formula	symmetry	theory	result
CsRbCu2BrCl3	Cm	PBEsol+D3(BJ)	unit cell volume (16 atoms) 404.3 Å³
Si2GeSn	Ama2, orthorhombic	DFT (PBEsol)	cell volume 383.2 Å³; number of formula units Z 4; volume per atom 23.95 Å³
Ti2TaGe	P4/mmm, tetragonal	DFT (PBEsol)	volume of the conventional unit cell 63.68 Å³; number of formula units Z 1
TiAs2	P6422	DFT (PBEsol)	unit-cell volume 143.8 Å³; number of atoms in the cell 9
Hg3V2O6	P2_1/c, monoclinic	r2SCAN meta-GGA	volume of the conventional unit cell (Z = 2) 373.8 Å³
lithium thioindate	P3m1, trigonal	PET-MAD-S 1.6 (machine-learned potential)	unit-cell volume 91.45 Å³; number of formula units Z 1; volume per atom 22.86 Å³
TiMoSSe3	P3m1, trigonal	rev-vdW-DF2	cell volume (Z = 1) 122.4 Å³
silver(II) oxide	P4_2/mmc, tetragonal	DFT (PBE)	cell volume 60.34 Å³; number of formula units Z 2